At the r²SCAN+rVV10 level, cobalt monocarbide (R-3m) shows a unit-cell volume (hexagonal axes) of 247.4 Å³ and a number of atoms in the cell of 24.
According to r²SCAN, Ni7Ge3 (Cmmm) has a unit-cell volume (20 atoms) of 226.8 Å³ and a volume per atom of 11.34 Å³.
According to WC, GaAlSb<sub>2</sub> (P-4m2) has a unit-cell volume of 115.3 Å³ and a number of formula units Z of 1.
According to r²SCAN+D3(BJ), Sc<sub>2</sub>BrCl<sub>5</sub> (P1) has a unit-cell volume of 212.8 Å³, a number of formula units Z of 1 and a volume per atom of 26.60 Å³.